{"compound": "face-centered cubic vanadium", "method": "EAM (force field)", "volume of the conventional unit cell (4 atoms) [Å³]": 61.47}